At the r²SCAN level, interstitial Ne (Neᵢ) in TaRu₃ intermetallic (P6̄m2, No. 187) (remark: with the framework broken) shows a binding energy of a single interstitial Ne atom of -7.15 eV.